At the MACE-MPA-0+D3(BJ) (machine-learned potential) level, SnSiO4 (space group No. 65) shows a unit-cell volume of 120.6 Å³ and a number of formula units Z of 2.